Simulation summary

cubic BTO
functional: DFT-PBEsol
conventional cell volume: 63.25 Å³
number of formula units Z: 1